DFT results

| formula | space group | case | method | remark | result | measured |
|---|---|---|---|---|---|---|
| Ti6Ge5 | Ibam | - | r2SCAN | - | phonon contribution to the entropy (T = 50 K) 18 J/(mol K); phonon contribution to the entropy (T = 100 K) 84 J/(mol K); phonon contribution to the entropy (T = 200 K) 216 J/(mol K); phonon contribution to the entropy (T = 298 K) 312 J/(mol K); phonon contribution to the entropy (T = 600 K) 495 J/(mol K); phonon contribution to the entropy (T = 1000 K) 632 J/(mol K) | - |
| HgZn2O3 | Fdd2 | - | r2SCAN | - | phonon contribution to the entropy (T = 50 K) 27.6 J/(mol K); phonon contribution to the entropy (T = 100 K) 62.4 J/(mol K); phonon contribution to the entropy (T = 200 K) 121.2 J/(mol K); phonon contribution to the entropy (T = 298 K) 166.8 J/(mol K); phonon contribution to the entropy (T = 600 K) 261.6 J/(mol K); phonon contribution to the entropy (T = 1000 K) 336.0 J/(mol K) | - |
| CuAlP2Se6 | R3 | - | r²SCAN+rVV10 | - | isochoric molar heat capacity at 50 K 78 J/(mol K); isochoric molar heat capacity at 100 K 146 J/(mol K); isochoric molar heat capacity at 200 K 204 J/(mol K); isochoric molar heat capacity at 298 K 226 J/(mol K); isochoric molar heat capacity at 600 K 243 J/(mol K); isochoric molar heat capacity at 1000 K 247 J/(mol K) | - |
| C4H2KN3O | P21/c | - | r²SCAN+rVV10 | - | isochoric molar heat capacity at 50 K 41 J/(mol K); isochoric molar heat capacity at 100 K 79 J/(mol K); isochoric molar heat capacity at 200 K 122 J/(mol K); isochoric molar heat capacity at 298 K 151 J/(mol K); isochoric molar heat capacity at 600 K 201 J/(mol K); isochoric molar heat capacity at 1000 K 232 J/(mol K) | - |
| aluminium nitride (AlN) | - | - | r²SCAN, harmonic, at constant volume | - | harmonic heat capacity at 298 K by r2SCAN 29.6 J/(mol K) | heat capacity = 30.4 J/(mol K) |
| Li2CeSnS4 | P2/m | - | r2SCAN | - | energy above the hull (EAH) 79 meV per atom; cohesive energy 4.20 eV/atom; N(EF) 0.76 per eV per atom; bare linear specific-heat coefficient γb 14.24 mJ/(mol K²); D_calc 3.95 g cm⁻³; spin-orbit-corrected formation energy per atom -1.419 eV/atom | - |
| Cu3Ni3Sn2 | Pm | - | PBEsol+DMFT | - | Sommerfeld coefficient γ 10.808 mJ/(mol K²) | - |
| amorphous Si54B34C12 (at.%, mass density 2.315 g cm⁻³) | - | - | r²SCAN+rVV10 | a learned potential made the glass | S_vib(300 K) 1.83 k_B per atom; zero-point vibrational energy (ZPVE) 82.6 meV per atom | - |
| Cs3In2I7 | I4/mmm | - | r²SCAN+rVV10 | - | energy above the hull (EAH) 25 meV per atom; cohesive energy 2.68 eV/atom; N(EF) 0.15 per eV per atom; bare linear specific-heat coefficient γb 4.4 mJ/(mol K²); D_calc 4.51 g cm⁻³; spin-orbit-corrected formation energy per atom -1.183 eV/atom | - |
| Ca2PtRhSi2 | P-4m2 | 1 + 1 superlattice | PBEsol+DMFT | - | Sommerfeld coefficient γ 6.186 mJ/(mol K²) | - |
| PuOs2 | P63/mmc | - | r2SCAN | - | energy above the hull (EAH) 0.0 meV per atom; cohesive energy 6.69 eV/atom; N(EF) 1.23 per eV per atom; bare linear specific-heat coefficient γb 8.67 mJ/(mol K²); D_calc 19.23 g cm⁻³; spin-orbit-corrected formation energy per atom -0.267 eV/atom | density = 19.2 g/cm³ (MgZn2 type, X-ray) |
| AuIn | P63/mmc | - | r2SCAN | - | energy above the hull (EAH) 0.0 meV per atom; cohesive energy 3.19 eV/atom; N(EF) 0.41 per eV per atom; bare linear specific-heat coefficient γb 1.92 mJ/(mol K²); D_calc 11.59 g cm⁻³; spin-orbit-corrected formation energy per atom -0.292 eV/atom | AuIn (phase not stated): formation enthalpy = -10.8 kcal/mol (298.15 K) |